Computed values

## Y3Ag8 (C2/m)
r2SCAN results
cell volume V: 449.0 Å³
number of formula units Z: 2
volume per atom: 20.41 Å³

## hexagonal LiTaS2 (P6_3/mmc)
PET-MAD-S 1.6 (machine-learned potential) results
cell volume V: 151.0 Å³
number of formula units Z: 2

## monoclinic Cd4Pd5Mn (P2/m)
r2SCAN results
cell volume V (10 atoms): 165.4 Å³

## monoclinic Ni2Pd2Fe6CoMn (Pm)
PBEsol results
remark: doubtful
cell volume V: 139.4 Å³
number of formula units Z: 1

## monoclinic CoBaSe2 (C2/c)
r²SCAN+rVV10 results
cell volume V: 428.3 Å³
number of formula units Z: 4

## CsRbPb2I6 (P4/mmm)
PET-MAD-S 1.6 (machine-learned potential) results
cell volume V: 508.7 Å³
number of formula units Z: 1

## ZrCuGeP (P4/nmm)
r2SCAN results
cell volume V (8 atoms): 125.6 Å³
volume per atom: 15.70 Å³

## tetragonal Ga6AgBa (P4/mmm)
PBEsol results
cell volume V: 164.2 Å³
number of formula units Z: 1

## tetragonal B2PN (P-4m2)
PET-OMat-S (machine-learned potential) results
cell volume V: 35.10 Å³
number of atoms in the cell: 4
volume per atom: 8.775 Å³

## LaY3Ni4 (Cm)
r2SCAN results
cell volume V: 330.1 Å³
number of atoms in the cell: 16

## CaRhSi (P4/nmm)
r2SCAN results
cell volume V: 117.1 Å³
number of formula units Z: 2

## trigonal Al2MoNb3B2 (P3m1)
PET-OMat-S (machine-learned potential) results
cell volume V: 120.2 Å³
number of formula units Z: 1